First-principles data

[HSE] Cd8Mg2S6Se3Te (Pm), at 6 GPa: calculated minimum direct band gap = 1.942 eV